First-principles data

According to DFT-PBEsol, Zr₂MoRh [P4/mmm] has a resistivity at 300 K of 27.4 μΩ cm.
At the DFT-r2SCAN level, SrAu2Si2 [I4/mmm] shows a resistivity at 300 K of 17.0 μΩ cm.
At the DFT-r2SCAN level, YCu₄Al [Cmmm] shows a resistivity at 300 K of 11.0 μΩ cm.
At the DFT-r2SCAN level, TaAu3 [P63/mmc] (on the lattice of TaRh3) shows a resistivity at 300 K of 52.9 μΩ cm.